1. Ca2PtAl4Ge2 [I4/mmm]: r²SCAN plasma frequency 1.54 eV, rms Fermi velocity 2.99 ×10⁵ m/s, resistivity times mean free path 81.1 ×10⁻¹⁶ Ω m², lowest plasma frequency 1.02 eV, highest plasma frequency 1.75 eV, resistivity times mean free path along best axis 67.2 ×10⁻¹⁶ Ω m²
2. AgBiO3 [R-3]: r²SCAN field gradient Vzz (Ag) 2.16 ×10²¹ V/m², field gradient's asymmetry (Ag) 0.00, field gradient Vzz (Bi) 12.3 ×10²¹ V/m², field gradient's asymmetry (Bi) 0.00, quadrupole coupling size (Bi) 126 MHz, highest NQR line (Bi) 21.0 MHz
3. C34H30N2NiO12 [P-1]: r2SCAN+rVV10 bulk over shear modulus 2.05, longitudinal sound speed 5.03 km/s, transverse sound speed 2.73 km/s, mean sound speed 3.05 km/s, Debye temperature 428 K, minimum lattice thermal conductivity 1.3 W/(m K)
4. Th3P4-type Zr3N4: HSE06 formation energy -1.63 eV per atom
5. CaCdSnO4 [Imma]: r²SCAN field gradient Vzz (Sn) -10.5 ×10²¹ V/m², field gradient's asymmetry (Sn) 0.80
6. Bi6ZnP2O14F2 [C2/c]: r²SCAN computed least direct gap 3.13 eV, computed band gap with spin-orbit coupling 2.71 eV
7. AlSiP3 [Pnma], H interstitial: HSE06 transition level above valence band (+1/-1) 0.72 eV, transition level below conduction band (+1/-1) 0.16 eV
8. trigonal Mg3Bi2, Cu incorporated on the Mg sublattice, Wyckoff position 2d (1/3, 2/3, 0.37): r2SCAN+rVV10 with HSE06 band edges transition level above valence band (0/-1) 0.00 eV, transition level below conduction band (0/-1) 0.24 eV
9. tetragonal WSi2(101)/zinc-blende AlSb(110) interface: r2SCAN+rVV10 with HSE06 band edges (remark: this method failed a lab check: a barrier's change between two metals on one substrate) electron barrier 0.635 eV, hole barrier 0.919 eV
10. Y3NiGa2Al3 [P-62m]: r²SCAN absorption of a small sphere in water (400 to 700 nm) 14 μm²/μm³, absorption of a small sphere in water (700 to 1350 nm) 4.4 μm²/μm³
11. trigonal MgBr2(0001) with a monoclinic ZrSe3(001) overlayer: r2SCAN+rVV10 work of separation 0.21 J/m², shortest distance across 3.68 Å, interface dipole 0.03 eV
12. NbMoN [I4_1md]: r²SCAN formation energy -0.69 eV per atom
13. LaAgSbF [P4/nmm]: r²SCAN electrons per atom (filled shells, La 5d) 1.6, band centre from the valence band top (filled shells, La 5d) -3.97 eV, electrons per atom (filled shells, La 4f) 0.2, band centre from the valence band top (filled shells, La 4f) -2.79 eV, electrons per atom (filled shells, Ag 4d) 9.8, band centre from the valence band top (filled shells, Ag 4d) -5.09 eV
14. BaCaRhIn2 [P4/mmm]: r²SCAN shear modulus 24.7 GPa, Young's modulus 63.8 GPa, Poisson ratio 0.29, density 5.76 g/cm³, hydrostatic bulk modulus 50.8 GPa, universal anisotropy index 2.4
15. Ni6AsTe2 [I4mm]: r²SCAN states at the Fermi level per eV per atom of its element (Ni 3d) 0.64, states at the Fermi level per eV per atom of its element (As 4s) 0.043, states at the Fermi level per eV per atom of its element (As 4p) 0.37, states at the Fermi level per eV per atom of its element (Te 5s) 0.026, states at the Fermi level per eV per atom of its element (Te 5p) 0.39
16. Sc3InN4 [Cmmm], +4.5% (001) biaxial strain: TASK computed band gap 1.33 eV
17. Na3Ag2AuC6 [C2/m]: PBEsol volume 18.1 Å³ per atom
18. BaCo(PO4)F [P212121]: r2SCAN+U mean spins with what they induce (Co) 3 μB
19. Sc4C2P [Cmcm]: r²SCAN formation energy -0.98 eV per atom
20. Cu2GaBS4 [I-4], antisite S on the B sublattice, in the growth limit that most favours this defect: r2SCAN with HSE06 band edges formation energy with Fermi level at valence band top (charge +2) 3.58 eV, formation energy with Fermi level at valence band top (charge +1) 3.07 eV, formation energy with Fermi level at valence band top (charge 0) 3.63 eV, formation energy with Fermi level at valence band top (charge -1) 4.90 eV, formation energy with Fermi level at valence band top (charge -2) 6.45 eV, formation energy with Fermi level at valence band top (charge -3) 8.58 eV
21. YSiGe [P2/c], 2/2 superlattice: HSE12s volume 20.3 Å³ per atom
22. Sc6SeO12 [R-3], T/K = 600: r²SCAN lattice thermal conductivity (a) 3.4 W/(m K), lattice thermal conductivity (b) 3.4 W/(m K), lattice thermal conductivity (c) 4.0 W/(m K)
23. Zn3BeTe4 [P-43m]: HSEsol computed band gap 2.71 eV
24. Rb2U3Se8 [C2/m]: HSE06 computed band gap 0.42 eV
25. Cs2B4O5(OH)4·H2O [P-1]: r²SCAN hole mass (at 7° from [011]) 24 m_e, hole mass (at 15° from [01−1]) 38 m_e
26. half-Heusler LiCdSb: r2SCAN+rVV10 rms displacement along one axis at 298 K (Li) 0.161 Å, rms displacement along one axis at 298 K (Cd) 0.126 Å, rms displacement along one axis at 298 K (Sb) 0.108 Å
27. Tl2CeSmS4 [P2/m]: r2SCAN+rVV10 hole mass (along b) 21 m_e
28. C17H18N2O3 [P-1]: r2SCAN+rVV10 shifted to the HSE06 gap refractive index at 589 nm (at 36° from b) 1.61, refractive index at 589 nm (at 10° from a) 1.88, refractive index at 589 nm (at 34° from c) 2.24
29. Rb2MoOBr5 [I4mm]: PBEsol volume 30.7 Å³ per atom
30. La2Zn4AlGe3 [P-4m2]: r²SCAN mean Bader basin volume (La) 22.9 Å³, mean Bader basin volume (Zn) 16.9 Å³, mean Bader basin volume (Al) 15.0 Å³, mean Bader basin volume (Ge) 22.8 Å³
31. K2TeCl4Br2 [I4/mmm]: HSE06 density 2.899 g/cm³, mean distance to the nearest neighbour 2.826 Å, lattice constant a 7.377 Å, lattice constant c 10.68 Å, mean distance from the K site to its 12 nearest neighbours 3.719 Å
32. K3TiSe3 [P2_1/c]: r2SCAN+rVV10 shear modulus 11 GPa, Young's modulus 29 GPa